When Be3Te8SeO16F12 (Pm) is calculated with HSE06+D3, the unit cell volume (Z = 1) is 568.4 Å³.

When HgZnSe2 (P63mc) is calculated with Stillinger-Weber (force field), the unit cell volume is 202.2 Å³ and the number of formula units Z is 2.

When MoO₄RuSn₃ (R3m) is calculated with DFT-PBE, the unit cell volume (hexagonal axes, Z = 3) is 471.4 Å³.

We ran DFT-PBEsol on Co₃MoW (Cc) and found that its unit cell volume is 243.0 Å³, its number of atoms in the cell is 20 and its volume per atom is 12.15 Å³.

We ran DFT-HSE06 on CaMoO₅Sr (P1) and found that its unit cell volume is 130.3 Å³ and its number of atoms in the cell is 8.

We ran DFT-r2SCAN on ZnIn2 (Fm-3m) and found that its unit cell volume (Z = 4) is 279.9 Å³.

We ran DFT-r2SCAN on La2O3 (P63mc) and found that its unit cell volume is 329.2 Å³ and its number of atoms in the cell is 20.

When Co₂Ge₃Sc₃ (Cmcm) is calculated with DFT-PBEsol, the unit cell volume is 510.4 Å³, the number of formula units Z is 4 and the volume per atom is 15.95 Å³.

We ran DFT-r2SCAN on La₂PdRu (P4/mmm) and found that its unit cell volume is 93.96 Å³ and its number of formula units Z is 1.

When BPO4 (Cc) is calculated with DFT-HSE06, the unit cell volume is 262.3 Å³ and the number of formula units Z is 4.

We ran PBE+U on Cr₄KO₈ (I4/m) and found that its unit cell volume is 296.7 Å³, its number of formula units Z is 2 and its volume per atom is 11.41 Å³.

We ran MACE-MPA-0 (machine-learned potential) on N₄SiZr₂ (Imma) and found that its unit cell volume is 335.8 Å³ and its number of formula units Z is 4.

We ran r2SCAN+D4 on HgO (P3₂21) and found that its unit cell volume (Z = 3) is 98.39 Å³ and its volume per atom is 16.40 Å³.

When BiNb₅TaW (Pmm2) is calculated with DFT-r2SCAN, the unit cell volume (8 atoms) is 147.8 Å³.

When MoReS₃Se (P3m1) is calculated with DFT (LDA), the unit cell volume is 103.8 Å³, the number of atoms in the cell is 6 and the volume per atom is 17.30 Å³.

We ran DFT-r2SCAN on AlInS₂ (R3̄m) and found that its unit cell volume (hexagonal axes) is 244.8 Å³, its number of formula units Z is 3 and its volume per atom is 20.40 Å³.